DFT results

r²SCAN+U fit to orders predicts that tetragonal K2MgCrF6 (P4/mmm) (transition: Néel) has a Weiss constant from a fit to ordered spin states of -32 K.
r²SCAN+rVV10 fit to orders gives monoclinic Cr2V3I12 (C2/m) (transition: Curie) a Weiss constant from a fit to ordered spin states of 125 K, a magnon bandwidth from energy mapping of 48 meV and a spin-wave stiffness D from energy mapping of 22 meV Å².